Simulation summary

compound	space group	functional	result
Ti3O	Cmmm, no. 65	HSEsol	conventional cell volume (Z = 2) 103.0 Å³
Cs3NdSm2Te6	C2/m	r2SCAN+rVV10	conventional cell volume (24 atoms) 970.6 Å³; volume per atom 40.44 Å³
HfPt2Zn	P4/mmm, no. 123	HSEsol+SOC	conventional cell volume (4 atoms) 62.83 Å³
MnCoRuGe	F-43m, no. 216	r²SCAN	conventional cell volume 204.2 Å³; number of atoms in the cell 16
BaMg2S3	Immm, no. 71	r²SCAN	conventional cell volume (Z = 2) 277.8 Å³
BiP4TaO10	Pc, no. 7	MACE-MPA-0 (machine-learned potential)	conventional cell volume 492.6 Å³; number of formula units Z 2
NaLaSe2	R-3m, no. 166	PBEsol	conventional cell volume (hexagonal axes) 332.3 Å³; number of atoms in the cell 12
K3Cd2Cl7	I4/mmm, no. 139	r2SCAN+D3(BJ)	conventional cell volume (Z = 2) 682.2 Å³
HfSn2Se5Te	Cm	r2SCAN+rVV10	conventional cell volume (Z = 2) 494.4 Å³
HfS2	P-3m1, no. 164	PBE	conventional cell volume 79.26 Å³; number of formula units Z 1
K2CdSe2O6	R-3m, no. 166	r²SCAN	conventional cell volume (hexagonal axes) 534.4 Å³; number of formula units Z 3; volume per atom 16.19 Å³
Mg2AlIn3Te8	C2, no. 5	PET-OMAD-S (machine-learned potential)	conventional cell volume (28 atoms) 939.8 Å³; volume per atom 33.56 Å³
ZnO	-	PET-OMAD-S+D3(BJ) (machine-learned potential)	conventional cell volume (4 atoms) 46.40 Å³
half-Heusler LuPtSb	F-43m, no. 216	PET-OMAD-S (machine-learned potential)	conventional cell volume 269.6 Å³; number of atoms in the cell 12
Zn2Br3I	P-6m2, no. 187	SevenNet-0 (machine-learned potential)	conventional cell volume 189.6 Å³; number of formula units Z 1
Ti2SbN	Cmcm	r²SCAN	conventional cell volume 266.1 Å³; number of atoms in the cell 16; volume per atom 16.63 Å³
SrZrO3	Imma, no. 74	PET-OMat-S (machine-learned potential)	conventional cell volume 315.3 Å³; number of atoms in the cell 20; volume per atom 15.77 Å³
Sr2CaSnTe2Se2	P2/m, no. 10	PBEsol	conventional cell volume (8 atoms) 248.4 Å³
Mg2SiO4	Fd-3m	r2SCAN+U	conventional cell volume 523.6 Å³; number of atoms in the cell 56; volume per atom 9.350 Å³
BaMn2As2	I4/mmm, no. 139	BEEF-vdW	conventional cell volume 233.3 Å³; number of formula units Z 2; volume per atom 23.33 Å³
Al3NPSb	P3m1, no. 156	LDA	conventional cell volume 110.6 Å³; number of formula units Z 1
ZnIn4P4Se	R3m, no. 160	r²SCAN	conventional cell volume (hexagonal axes) 757.2 Å³; number of formula units Z 3
Pd2AgSn	Fm-3m, no. 225	SevenNet-l3i5 (machine-learned potential)	conventional cell volume 276.0 Å³; number of atoms in the cell 16; volume per atom 17.25 Å³
LiNiGaF6	P42nm	r²SCAN	conventional cell volume 189.5 Å³; number of formula units Z 2
LuAuSSe	R-3m, no. 166	PBEsol	conventional cell volume (hexagonal axes) 518.5 Å³; number of formula units Z 6; volume per atom 21.60 Å³
AlInN2	P4/nmm, no. 129	r²SCAN	conventional cell volume 85.39 Å³; number of formula units Z 2
NaNiMnO4	P-1	r2SCAN+rVV10	conventional cell volume (14 atoms) 153.7 Å³
VWRu4CuGe	P4/mmm, no. 123	r²SCAN	conventional cell volume (8 atoms) 108.4 Å³
NbSSe	P63mc, no. 186	PBE+D3(BJ)	conventional cell volume (Z = 2) 120.3 Å³
AtCl3	Cmc21	rVV10	conventional cell volume 493.1 Å³; number of formula units Z 4
K4Mo14N21	R3, no. 146	r²SCAN	conventional cell volume (hexagonal axes) 1493 Å³; number of formula units Z 3
Ca3Y5Cu2Zn2	Pm, no. 6	r²SCAN	conventional cell volume (Z = 1) 318.1 Å³